Computed values

* trigonal Al2Cu (P-3m1, no. 164): PBEsol conventional cell volume (3 atoms) 43.11 Å³
* monoclinic Ba2MnF7 (C2/c, no. 15): r2SCAN+U conventional cell volume 632.8 Å³, number of atoms in the cell 40, volume per atom 15.82 Å³
* trigonal La3Mg2Ga (P-3m1, no. 164): HSE06 conventional cell volume (6 atoms) 177.4 Å³, volume per atom 29.57 Å³
* rhombohedral potassium hexafluorophosphate (R-3, no. 148): SevenNet-0 (machine-learned potential) conventional cell volume (hexagonal axes, 24 atoms) 341.3 Å³, volume per atom 14.22 Å³